Simulation summary

We ran PBEsol on Ag8Si in I4/mmm, No. 139 and found that its volume of the unit cell is 294.6 Å³, its number of atoms in the cell is 18 and its volume per atom is 16.37 Å³. When Ba7NiAl6Si7 in P-6m2, No. 187 is calculated with r2SCAN, the volume of the unit cell is 574.6 Å³ and the number of atoms in the cell is 21. We ran PBE on CaRhAs in P213, No. 198 and found that its volume of the unit cell (Z = 4) is 263.0 Å³. We ran SevenNet-l3i5 (machine-learned potential) on karrooite (MgTi2O5) and found that its volume of the unit cell is 374.1 Å³ and its number of formula units Z is 4. We ran PBE on Sc2YN3 in Immm and found that its volume of the unit cell is 151.6 Å³ and its number of atoms in the cell is 12. We ran r²SCAN+rVV10 on LiAgCaI4 in Imma, No. 74 and found that its volume of the unit cell (Z = 4) is 972.4 Å³ and its volume per atom is 34.73 Å³. When SrCaO2 in P4/mmm is calculated with PBEsol, the volume of the unit cell is 61.55 Å³ and the number of atoms in the cell is 4. When PdSBr3 in C2/c, No. 15 is calculated with r²SCAN+rVV10, the volume of the unit cell (Z = 8) is 1132 Å³ and the volume per atom is 28.29 Å³. We ran r2SCAN on Ti2NbZn in P4/mmm, No. 123 and found that its volume of the unit cell is 67.16 Å³ and its number of atoms in the cell is 4. We ran PBE on Zr4AlCd in P-6m2 and found that its volume of the unit cell is 129.7 Å³ and its number of atoms in the cell is 6. We ran LDA on LaYGaSi in Amm2, No. 38 and found that its volume of the unit cell (8 atoms) is 187.2 Å³. We ran r2SCAN on face-centered tetragonal In and found that its volume of the unit cell is 53.26 Å³ and its number of atoms in the cell is 2. We ran r²SCAN+SOC on NbMo in Pm-3m, No. 221 and found that its volume of the unit cell (Z = 1) is 33.37 Å³ and its volume per atom is 16.68 Å³. We ran r²SCAN+U on SrNi3O6 in C2/m, No. 12 and found that its volume of the unit cell (Z = 2) is 241.4 Å³. When Au3TaSeTe3 in R3m, No. 160 is calculated with r2SCAN, the volume of the unit cell (hexagonal axes) is 726.7 Å³ and the number of atoms in the cell is 24. When InPS3 in Immm, No. 71 is calculated with PBEsol, the volume of the unit cell (Z = 4) is 452.6 Å³ and the volume per atom is 22.63 Å³. When trigonal Se in P3121 is calculated with PET-MAD-S 1.6+D3(BJ) (machine-learned potential), the volume of the unit cell (3 atoms) is 82.75 Å³. When ScAlN2 in R3m, No. 160 is calculated with PET-OMat-S+D3(BJ) (machine-learned potential), the volume of the unit cell (hexagonal axes, 12 atoms) is 148.4 Å³. When Pd5PtIn6 in Cmmm, No. 65 is calculated with r2SCAN, the volume of the unit cell is 419.8 Å³ and the number of atoms in the cell is 24. When Li2MgHf2N4 in P63/mmc, No. 194 is calculated with r2SCAN, the volume of the unit cell is 189.9 Å³ and the number of atoms in the cell is 18. When TiO2 (anatase) is calculated with Buckingham (force field), the volume of the unit cell is 136.0 Å³ and the number of atoms in the cell is 12. We ran PBE on RhPd2Pt6 in Immm, No. 71 and found that its volume of the unit cell is 276.5 Å³ and its number of atoms in the cell is 18. When TbIr2Ge2 in P4/nmm is calculated with PET-OMat-S (machine-learned potential), the volume of the unit cell is 181.3 Å³ and the number of atoms in the cell is 10. When W6PdAl3 in P4/mmm is calculated with PBE, the volume of the unit cell (10 atoms) is 156.4 Å³ and the volume per atom is 15.64 Å³. We ran PET-OMat-S (machine-learned potential) on Hf3MoN4 in Pmn21, No. 31 and found that its volume of the unit cell (Z = 2) is 182.4 Å³ and its volume per atom is 11.40 Å³. We ran r²SCAN+rVV10 on lacunar spinel GaV4Se8 in F-43m and found that its volume of the unit cell is 1045 Å³, its number of formula units Z is 4 and its volume per atom is 20.09 Å³. We ran PET-OMat-S (machine-learned potential) on TaNb3AsSb3 in Pmm2, No. 25 and found that its volume of the unit cell is 165.3 Å³, its number of formula units Z is 1 and its volume per atom is 20.67 Å³. When Co3Ge in Pm-3m, No. 221 is calculated with rSCAN, the volume of the unit cell (Z = 1) is 45.74 Å³. We ran LDA on B2 NiMn in Pm-3m, No. 221 and found that its volume of the unit cell is 22.62 Å³, its number of atoms in the cell is 2 and its volume per atom is 11.31 Å³. We ran r2SCAN on Ir3PbB in R-3m, No. 166 and found that its volume of the unit cell (hexagonal axes, Z = 6) is 449.8 Å³. When CdIrNiGa in F-43m, No. 216 is calculated with HSE06, the volume of the unit cell (Z = 4) is 233.1 Å³ and the volume per atom is 14.57 Å³. We ran PET-OMat-S (machine-learned potential) on Co2NiSi6 in P-3m1, No. 164 and found that its volume of the unit cell (Z = 1) is 116.0 Å³.